First-principles data

Crystal  Symmetry  Method  Result
SnNi2Ca  Pmma, No. 51  r²SCAN  free-carrier plasma energy without interband screening 4.15 eV; minimum principal-axis bare plasma energy ħω_p,min 3.96 eV; lowest plasmon energy 12.80 eV; −ε_1/ε_2 at 633 nm 0.49; solar absorptance α_s (opaque) 37 %; T_vis of a 10 nm film 35 %
IrRhCuS4  Imma, No. 74  r²SCAN  free-carrier plasma energy without interband screening 2.05 eV; minimum principal-axis bare plasma energy ħω_p,min 1.89 eV; lowest plasmon energy 21.69 eV; solar absorptance α_s (opaque) 63 %; T_vis of a 10 nm film 35 %; hyperbolic window width 0.00 eV
Zn9AuRh2  P4/mmm, No. 123  r²SCAN  free-carrier plasma energy without interband screening 5.86 eV; minimum principal-axis bare plasma energy ħω_p,min 4.38 eV; lowest plasmon energy 14.30 eV; −ε_1/ε_2 at 633 nm 0.73; solar absorptance α_s (opaque) 29 %; T_vis of a 10 nm film 31 %
ZnCo  Pmma, No. 51  r²SCAN  free-carrier plasma energy without interband screening 3.68 eV; minimum principal-axis bare plasma energy ħω_p,min 3.42 eV; lowest plasmon energy 13.73 eV; −ε_1/ε_2 at 633 nm 0.30; solar absorptance α_s (opaque) 38 %; T_vis of a 10 nm film 24 %
Au7Pd2Mg2  Immm, No. 71  r²SCAN  free-carrier plasma energy without interband screening 5.21 eV; minimum principal-axis bare plasma energy ħω_p,min 4.61 eV; −ε_1/ε_2 at 633 nm 0.50; solar absorptance α_s (opaque) 35 %; T_vis of a 10 nm film 31 %; hyperbolic window width 0.00 eV
HfZr2Pt2  P4/mbm  r²SCAN  free-carrier plasma energy without interband screening 2.93 eV; minimum principal-axis bare plasma energy ħω_p,min 2.35 eV; lowest plasmon energy 14.49 eV; −ε_1/ε_2 at 633 nm 0.21; solar absorptance α_s (opaque) 40 %; T_vis of a 10 nm film 24 %
RhTi6S12  C2/m  r²SCAN  free-carrier plasma energy without interband screening 1.77 eV; minimum principal-axis bare plasma energy ħω_p,min 1.44 eV; lowest plasmon energy 7.86 eV; solar absorptance α_s (opaque) 60 %; T_vis of a 10 nm film 41 %; hyperbolic window width 0.00 eV
IrMo3B3  Cmcm, No. 63  r²SCAN  free-carrier plasma energy without interband screening 3.90 eV; minimum principal-axis bare plasma energy ħω_p,min 3.57 eV; −ε_1/ε_2 at 633 nm 0.18; solar absorptance α_s (opaque) 36 %; T_vis of a 10 nm film 17 %; hyperbolic window width 0.00 eV
In3Hg2NiY3  P-62m, No. 189  r²SCAN  free-carrier plasma energy without interband screening 3.31 eV; minimum principal-axis bare plasma energy ħω_p,min 2.03 eV; lowest plasmon energy 12.93 eV; −ε_1/ε_2 at 633 nm 0.16; solar absorptance α_s (opaque) 44 %; T_vis of a 10 nm film 29 %
YIr3Si2  Imma  r²SCAN  free-carrier plasma energy without interband screening 3.58 eV; minimum principal-axis bare plasma energy ħω_p,min 2.42 eV; lowest plasmon energy 20.09 eV; solar absorptance α_s (opaque) 49 %; T_vis of a 10 nm film 24 %; hyperbolic window width 0.07 eV
MgPd2Au8  Immm  r²SCAN  free-carrier plasma energy without interband screening 6.05 eV; minimum principal-axis bare plasma energy ħω_p,min 5.84 eV; −ε_1/ε_2 at 633 nm 0.48; solar absorptance α_s (opaque) 33 %; T_vis of a 10 nm film 32 %; hyperbolic window width 0.00 eV
Ga2Ru3Zr2  C2/m, No. 12  r²SCAN  free-carrier plasma energy without interband screening 3.15 eV; minimum principal-axis bare plasma energy ħω_p,min 2.43 eV; lowest plasmon energy 14.44 eV; solar absorptance α_s (opaque) 48 %; T_vis of a 10 nm film 20 %; hyperbolic window width 0.00 eV
Zn3Hf  Cmcm, No. 63  r²SCAN  free-carrier plasma energy without interband screening 4.75 eV; minimum principal-axis bare plasma energy ħω_p,min 3.97 eV; lowest plasmon energy 14.34 eV; −ε_1/ε_2 at 633 nm 0.02; solar absorptance α_s (opaque) 43 %; T_vis of a 10 nm film 24 %
BiSn2Ag  P4/mmm, No. 123  r2SCAN+rVV10  free-carrier plasma energy without interband screening 8.31 eV; minimum principal-axis bare plasma energy ħω_p,min 6.90 eV; lowest plasmon energy 12.69 eV; −ε_1/ε_2 at 633 nm 1.1; solar absorptance α_s (opaque) 18 %; T_vis of a 10 nm film 14 %
Ga3AgMg  P2_1/m, No. 11  r²SCAN  free-carrier plasma energy without interband screening 6.20 eV; minimum principal-axis bare plasma energy ħω_p,min 5.62 eV; lowest plasmon energy 12.75 eV; −ε_1/ε_2 at 633 nm 0.74; solar absorptance α_s (opaque) 23 %; T_vis of a 10 nm film 12 %
Ni3CoP2  Ibam, No. 72  r²SCAN  free-carrier plasma energy without interband screening 3.78 eV; minimum principal-axis bare plasma energy ħω_p,min 2.65 eV; lowest plasmon energy 20.10 eV; solar absorptance α_s (opaque) 45 %; T_vis of a 10 nm film 27 %; hyperbolic window width 0.00 eV
Ga2Ru2Sc  P4/mbm, No. 127  r²SCAN  free-carrier plasma energy without interband screening 3.36 eV; lowest plasmon energy 19.16 eV; −ε_1/ε_2 at 633 nm 0.05; solar absorptance α_s (opaque) 44 %; T_vis of a 10 nm film 24 %; hyperbolic window width 0.00 eV
BaSrCu2  P-6m2  r2SCAN+rVV10  free-carrier plasma energy without interband screening 2.99 eV; minimum principal-axis bare plasma energy ħω_p,min 2.90 eV; −ε_1/ε_2 at 633 nm 1.3; solar absorptance α_s (opaque) 38 %; T_vis of a 10 nm film 52 %
La6AsSe2S3  C2/m, No. 12  r2SCAN+rVV10  free-carrier plasma energy without interband screening 3.72 eV; minimum principal-axis bare plasma energy ħω_p,min 3.22 eV; lowest plasmon energy 1.95 eV; spectral width of the transmission window above the plasmon 0.00 eV; −ε_1/ε_2 at 633 nm 0.07; solar absorptance α_s (opaque) 47 %
Ca10Sb4O3  I4/mmm, No. 139  r²SCAN  free-carrier plasma energy without interband screening 2.14 eV; minimum principal-axis bare plasma energy ħω_p,min 0.70 eV; lowest plasmon energy 8.75 eV; solar absorptance α_s (opaque) 71 %; T_vis of a 10 nm film 82 %; hyperbolic window width 0.04 eV
ScTiRh  P4/nmm  r²SCAN  free-carrier plasma energy without interband screening 3.11 eV; minimum principal-axis bare plasma energy ħω_p,min 2.25 eV; lowest plasmon energy 12.26 eV; −ε_1/ε_2 at 633 nm 0.10; solar absorptance α_s (opaque) 42 %; T_vis of a 10 nm film 23 %
Sn2PtBaGe  I4mm, No. 107  r²SCAN  free-carrier plasma energy without interband screening 3.89 eV; minimum principal-axis bare plasma energy ħω_p,min 3.56 eV; lowest plasmon energy 12.28 eV; solar absorptance α_s (opaque) 43 %; T_vis of a 10 nm film 20 %; hyperbolic window width 0.00 eV
ScPt3  P63/mmc  r²SCAN  free-carrier plasma energy without interband screening 4.06 eV; minimum principal-axis bare plasma energy ħω_p,min 3.80 eV; lowest plasmon energy 11.95 eV; solar absorptance α_s (opaque) 42 %; T_vis of a 10 nm film 15 %; hyperbolic window width 0.00 eV
NiUSb2  P4/nmm, No. 129  r²SCAN  free-carrier plasma energy without interband screening 2.93 eV; minimum principal-axis bare plasma energy ħω_p,min 1.58 eV; lowest plasmon energy 15.84 eV; −ε_1/ε_2 at 633 nm 0.18; solar absorptance α_s (opaque) 44 %; T_vis of a 10 nm film 33 %
Ga4Zn7Y3  C2/m, No. 12  r²SCAN  free-carrier plasma energy without interband screening 3.55 eV; minimum principal-axis bare plasma energy ħω_p,min 2.88 eV; lowest plasmon energy 13.81 eV; −ε_1/ε_2 at 633 nm 0.14; solar absorptance α_s (opaque) 39 %; T_vis of a 10 nm film 19 %
La4Sb2AsTe  P2/m, No. 10  r2SCAN+rVV10  free-carrier plasma energy without interband screening 3.11 eV; minimum principal-axis bare plasma energy ħω_p,min 3.05 eV; lowest plasmon energy 0.90 eV; spectral width of the transmission window above the plasmon 0.26 eV; solar absorptance α_s (opaque) 65 %; T_vis of a 10 nm film 43 %
RhTcLaSi2  I-4m2, No. 119  r²SCAN  free-carrier plasma energy without interband screening 3.58 eV; minimum principal-axis bare plasma energy ħω_p,min 2.84 eV; lowest plasmon energy 15.50 eV; solar absorptance α_s (opaque) 50 %; T_vis of a 10 nm film 24 %; hyperbolic window width 0.00 eV
AlCo3  Fm-3m, No. 225  r²SCAN  free-carrier plasma energy without interband screening 6.88 eV; lowest plasmon energy 17.44 eV; −ε_1/ε_2 at 633 nm 1.3; solar absorptance α_s (opaque) 32 %; T_vis of a 10 nm film 34 %; absorptive part ε_2 of the interband dielectric function averaged from 800 to 2500 nm 20
Sc5SeS5  C2/m, No. 12  r²SCAN  free-carrier plasma energy without interband screening 3.98 eV; minimum principal-axis bare plasma energy ħω_p,min 3.15 eV; lowest plasmon energy 1.89 eV; spectral width of the transmission window above the plasmon 0.00 eV; solar absorptance α_s (opaque) 54 %; T_vis of a 10 nm film 87 %
Ru5Ta4Ge  P4/mmm, No. 123  r²SCAN  free-carrier plasma energy without interband screening 4.67 eV; minimum principal-axis bare plasma energy ħω_p,min 2.61 eV; lowest plasmon energy 16.50 eV; solar absorptance α_s (opaque) 42 %; T_vis of a 10 nm film 19 %; hyperbolic window width 0.00 eV
NiAs-type TiAs  -  r²SCAN  free-carrier plasma energy without interband screening 3.50 eV; minimum principal-axis bare plasma energy ħω_p,min 2.98 eV; lowest plasmon energy 19.81 eV; solar absorptance α_s (opaque) 51 %; T_vis of a 10 nm film 29 %; hyperbolic window width 0.00 eV
PdCuSe2  Pmna, No. 53  r²SCAN  free-carrier plasma energy without interband screening 3.04 eV; minimum principal-axis bare plasma energy ħω_p,min 2.28 eV; lowest plasmon energy 17.57 eV; solar absorptance α_s (opaque) 59 %; T_vis of a 10 nm film 37 %; hyperbolic window width 0.00 eV